formula, space group, method, volume of the conventional unit cell [Å³], number of formula units Z
Mg2SSe, P-4m2, rSCAN, 97.01, 1